Calculated properties

Ni (space group Fm-3m) was studied in PBE, where its unit cell volume (4 atoms) equals 43.57 Å³.
Within MACE-MPA-0 (machine-learned potential), As2 C1 Ca3 V1 (space group #187) is found to have a unit cell volume (Z = 1) of 153.1 Å³.
GeHfO4 (space group Amm2) was studied in PBEsol, where its unit cell volume equals 564.1 Å³ and its number of atoms in the cell equals 24.
Within r2SCAN, ordered In0.4Ga0.4Al0.2N (space group #160) is found to have a unit cell volume (hexagonal axes, 30 atoms) of 384.4 Å³ and a volume per atom of 12.81 Å³.